TlCdBr2F (P21/m, no. 11)
functional: r²SCAN+rVV10
energy above hull: 50 meV/atom
cohesive energy: 2.92 eV/atom
density: 6.15 g/cm³
formation energy with spin-orbit coupling: -1.377 eV/atom

C5H4ClGeNOS (P21/c)
functional: r²SCAN+rVV10
energy above hull: 391 meV/atom
cohesive energy: 4.73 eV/atom
density: 2.10 g/cm³

K3NdAs2S8 (C2/c, no. 15)
functional: r²SCAN+rVV10
remark: 4f levels left out
energy above hull: 0.0 meV/atom
density: 2.91 g/cm³

CaIrF6·2H2O (P21/c, no. 14)
functional: DFT (r2SCAN)
energy above hull: 95 meV/atom
cohesive energy: 4.09 eV/atom
density: 4.24 g/cm³
formation energy with spin-orbit coupling: -1.994 eV/atom
cohesive energy with spin-orbit coupling: 4.05 eV/atom

CsFePO4·6H2O (P1, no. 1)
functional: r²SCAN+U
energy above hull: 0.0 meV/atom
density: 2.57 g/cm³

RbNdCr2O8 (P-3m1, no. 164)
functional: DFT (r2SCAN)
remark: 4f levels left out
energy above hull: 8 meV/atom
density: 3.30 g/cm³

Ba2Ag8S7 (Pmn21)
functional: DFT (r2SCAN)
energy above hull: 0.0 meV/atom
cohesive energy: 3.50 eV/atom
density: 5.94 g/cm³

Li3GaSiO5 (Pna21)
functional: DFT (r2SCAN)
energy above hull: 0.0 meV/atom
cohesive energy: 5.18 eV/atom
density: 3.26 g/cm³

Sr2PaScAs4 (P2/m, no. 10)
functional: r²SCAN+rVV10
energy above hull: 32 meV/atom
cohesive energy: 4.84 eV/atom
density: 5.91 g/cm³
formation energy with spin-orbit coupling: -1.452 eV/atom

GeP2 (Pbam, no. 55)
functional: r²SCAN+rVV10
energy above hull: 3 meV/atom
cohesive energy: 3.73 eV/atom
density: 3.50 g/cm³

BaTe (P63/mmc, no. 194)
functional: r²SCAN+rVV10
energy above hull: 79 meV/atom
cohesive energy: 4.40 eV/atom
density: 5.13 g/cm³
formation energy with spin-orbit coupling: -2.029 eV/atom
lab value: BaTe (Fm-3m): cohesive energy = 707 kJ/mol, or 3.66 eV per atom (heats of formation), density = 5.13 g/cm³ (298 K), formation enthalpy = -269.6 kJ/mol, or -1.397 eV/atom

C8H10Br2CdN6O2 (P-1, no. 2)
functional: r²SCAN+rVV10
energy above hull: 99 meV/atom
cohesive energy: 4.65 eV/atom
density: 2.52 g/cm³

La4ZrN4 (R-3m, no. 166)
functional: r²SCAN+rVV10
energy above hull: 57 meV/atom
cohesive energy: 6.16 eV/atom
density: 6.90 g/cm³

NaHg2InBr4 (P1, no. 1)
functional: r²SCAN+rVV10
energy above hull: 125 meV/atom
cohesive energy: 2.23 eV/atom
density: 5.43 g/cm³
formation energy with spin-orbit coupling: -0.806 eV/atom

UO2(H2PO2)2·H2O (P21/c, no. 14)
functional: r²SCAN+rVV10
energy above hull: 123 meV/atom
cohesive energy: 4.59 eV/atom
density: 3.70 g/cm³
formation energy with spin-orbit coupling: -1.656 eV/atom

KAgSeO4 (P31c, no. 159)
functional: DFT (r2SCAN)
energy above hull: 32 meV/atom
cohesive energy: 3.53 eV/atom
density: 3.87 g/cm³

RbEuMo2O8 (P4/nnc, no. 126)
functional: DFT (r2SCAN)
energy above hull: 0.0 meV/atom
cohesive energy: 5.56 eV/atom
density: 4.92 g/cm³

LiPuI3 (P21/m)
functional: r²SCAN+rVV10
energy above hull: 49 meV/atom
cohesive energy: 3.27 eV/atom
density: 5.77 g/cm³
formation energy with spin-orbit coupling: -1.287 eV/atom

Nb2SeSBr2 (Imm2)
functional: DFT (r2SCAN)
energy above hull: 13 meV/atom
cohesive energy: 4.68 eV/atom
density: 5.38 g/cm³

Ag7IrF12 (P-1, no. 2)
functional: DFT (r2SCAN)
energy above hull: 26 meV/atom
cohesive energy: 3.20 eV/atom
density: 6.97 g/cm³
formation energy with spin-orbit coupling: -1.322 eV/atom

Dy2GeO5 (C2/c, no. 15)
functional: DFT (r2SCAN)
remark: 4f levels left out
energy above hull: 2 meV/atom
density: 7.09 g/cm³

ZnNi4O5 (Immm, no. 71)
functional: r²SCAN+U
energy above hull: 24 meV/atom
density: 6.82 g/cm³

NbSeO5 (P1, no. 1)
functional: r²SCAN+rVV10
energy above hull: 56 meV/atom
cohesive energy: 5.14 eV/atom
density: 4.40 g/cm³

NaCdZr2F11 (C2/m)
functional: DFT (r2SCAN)
energy above hull: 12 meV/atom
cohesive energy: 5.16 eV/atom
density: 3.80 g/cm³

La(CO3)F (P-62m)
functional: DFT (r2SCAN)
energy above hull: 0.0 meV/atom
cohesive energy: 6.42 eV/atom
density: 4.84 g/cm³

C11H11N3S2 (P-1)
functional: r²SCAN+rVV10
energy above hull: 190 meV/atom
cohesive energy: 4.88 eV/atom
density: 1.51 g/cm³

Li4NiSi2O7 (P1)
functional: r²SCAN+U
energy above hull: 45 meV/atom
density: 3.05 g/cm³

chalcopyrite AgInSe2 (I-42d)
functional: r²SCAN+rVV10
energy above hull: 0.0 meV/atom
cohesive energy: 3.30 eV/atom
density: 5.73 g/cm³
lab value: cohesive energy = 3.122 eV per atom (heat of atomization), density = 5.81 g/cm³ (chalcopyrite, X-ray)

Na2CoAgH6 (P-3m1, no. 164)
functional: DFT (r2SCAN)
energy above hull: 32 meV/atom
cohesive energy: 2.55 eV/atom
density: 3.25 g/cm³

CoMnWO6 (P-31c)
functional: r²SCAN+U
energy above hull: 59 meV/atom
density: 6.90 g/cm³

BTe3O3F15 (P63/m, no. 176)
functional: r²SCAN+rVV10
energy above hull: 3 meV/atom
cohesive energy: 3.77 eV/atom
density: 3.99 g/cm³
formation energy with spin-orbit coupling: -2.142 eV/atom

SrPtGeO5 (C2/c, no. 15)
functional: DFT (r2SCAN)
energy above hull: 34 meV/atom
cohesive energy: 4.97 eV/atom
density: 7.02 g/cm³
formation energy with spin-orbit coupling: -1.790 eV/atom